Simulation summary

1. Mn(NH2SO3)2·4H2O in P2_1/c, no. 14: r²SCAN+U+rVV10 magnetic moment 0.19 μB per atom